With r2SCAN, we obtain for tetragonal Ra₂S₄Zr(001) (I4/mmm) an E_vac − E_VBM of 4.46 eV.
Calculations on monoclinic B₂Ba₂CdO₆(112̄) (C2/m) (outermost layer O, subsurface O and Ba, from the bulk band edges) with r2SCAN yield an E_vac − E_VBM of 5.10 eV.
Calculations on the (311) surface of YPtSb (F-43m) (ending in Pt over Sb, from the bulk band edges) with HSE06 yield an E_vac − E_VBM of 4.46 eV.
Calculations on hexagonal GaO₃Y(112̄0) (P6₃cm) with r2SCAN yield an E_vac − E_VBM of 6.08 eV.
With r2SCAN+rVV10, we obtain for defect chalcopyrite zinc gallium telluride(110) (I4̄) (outermost layer half a plane of GaTe₂, subsurface Te, from the bulk band edges) an E_vac − E_VBM of 5.66 eV.
Calculations on monoclinic H₈IrO₈Sr₂(010) (P2₁/c) (outermost layer H, subsurface O, from the bulk band edges) with r2SCAN yield an E_vac − E_VBM of 4.27 eV.
With HSE06, we obtain for orthorhombic Ba₃BrGaS₄(100) (Pnma) (outermost layer Br, subsurface S, from the bulk band edges) an E_vac − E_VBM of 6.42 eV.
With r2SCAN, we obtain for half-Heusler NiSbSc(110) (outermost layer NiSbSc, subsurface NiSbSc, from the bulk band edges) an E_vac − E_VBM of 3.97 eV.
Calculations on tetragonal ordered In₀.₂Al₀.₈P₀.₂Sb₀.₈(100) (I4̄) (19.2 Å thick) with PBEsol yield an E_vac − E_VBM of 5.00 eV.
With HSE06, we obtain for tetragonal CaCoN(101) (P4₂/mmc) (outermost layer half a plane of Co, subsurface Ca, from the bulk band edges) an E_vac − E_VBM of 2.72 eV.
With r2SCAN+rVV10, we obtain for orthorhombic LaTe₃Y(021) (Cmcm) (outermost layer half a plane of Y, subsurface Te, from the bulk band edges) an E_vac − E_VBM of 5.19 eV.
Calculations on monoclinic Pb₃S₂Te₃Zn₂(010) (Cm) (6.1 Å thick) with HSE06 yield an E_vac − E_VBM of 5.30 eV.
With HSE06, we obtain for tetragonal copper cadmium germanium selenide(101) (outermost layer half a plane of Cd, subsurface Se, from the bulk band edges) an E_vac − E_VBM of 5.39 eV.
Calculations on the (101) surface of Bi2Cu2O2TeSe (P4mm) (ending in Se over Cu, from the bulk band edges) with r2SCAN yield an E_vac − E_VBM of 4.82 eV.
With HSE06, we obtain for cubic ordered In₀.₁₂₅Ga₀.₈₇₅Sb(110) (F4̄3m) (outermost layer Ga₄Sb₄, subsurface InGa₃Sb₄, from the bulk band edges) an E_vac − E_VBM of 4.79 eV.
With HSE06, we obtain for rhombohedral HgP₂(0001) (R3m) (outermost layer Hg, subsurface P, from the bulk band edges) an E_vac − E_VBM of 4.81 eV.
With r2SCAN, we obtain for tetragonal As₂LaO₈Y(001) (I4̄) (outermost layer 2 O, subsurface LaAs, from the bulk band edges) an E_vac − E_VBM of 7.26 eV.
With HSE06, we obtain for tetragonal AsLa₂O₂SbZn₂(001) (P4mm) (outermost layer half a plane of Sb, subsurface La, from the bulk band edges) an E_vac − E_VBM of 5.20 eV.
Calculations on orthorhombic HfO₄Sr₂(111) (Pbam) with r2SCAN yield an E_vac − E_VBM of 4.16 eV.
Calculations on the (010) surface of InAl2Sb3 (Cc) with r2SCAN yield an E_vac − E_VBM of 4.96 eV.
With r2SCAN, we obtain for glaserite-type K₃O₈V₂Y(011̄2) (outermost layer O, subsurface KO, from the bulk band edges) an E_vac − E_VBM of 6.77 eV.
With r2SCAN+rVV10, we obtain for rhombohedral LaPSSr(112̄0) (R3m) (outermost layer LaPSSr, subsurface LaPSSr, from the bulk band edges) an E_vac − E_VBM of 4.12 eV.
With HSE06, we obtain for tetragonal H₆K₂N₃Na(100) (P4₂/m) (outermost layer Na, subsurface 2 H (out of NaNH₂), 2 H, 3 N, 2 H and 4 K, from the bulk band edges) an E_vac − E_VBM of 4.88 eV.
With r2SCAN, we obtain for trigonal BaMg₂P₂(101̄1) (P3̄m1) an E_vac − E_VBM of 3.75 eV.
Calculations on monoclinic AuI₆Tl(100) (C2/m) (14.7 Å thick) with r2SCAN yield an E_vac − E_VBM of 5.98 eV.
Calculations on monoclinic AuKO₈S₂(010) (C2/c) (outermost layer 2 O, subsurface 2 O and 2 O, from the bulk band edges) with HSE06 yield an E_vac − E_VBM of 8.87 eV.
With HSE06, we obtain for hexagonal ordered LaAs₀.₅Sb₀.₅(112̄0) (P6₃/mmc) (6.6 Å thick) an E_vac − E_VBM of 3.72 eV.
Calculations on the (11-20) surface of CdAlBiTe (R3m) (ending in CdAlBiTe over CdAlBiTe, from the bulk band edges) with r2SCAN+rVV10 yield an E_vac − E_VBM of 4.83 eV.
Calculations on orthorhombic CuO₂Rb(100) (Cmcm) (12.1 Å thick) with LDA yield an E_vac − E_VBM of 3.86 eV.
Calculations on the (112) surface of LiBi4Nb3O14 (C2/c) with r2SCAN+rVV10 yield an E_vac − E_VBM of 6.26 eV.
Calculations on the (100) surface of SmBS3 (Pna21) (ending in half a plane of S over Sm, B, S, S, S, S, B, Sm and 2 S, from the bulk band edges) with r2SCAN (remark: 4f levels left out) yield an E_vac − E_VBM of 6.19 eV.
With r2SCAN, we obtain for monoclinic Ag₂BeSe₄Si(010) (Pc) an E_vac − E_VBM of 5.99 eV.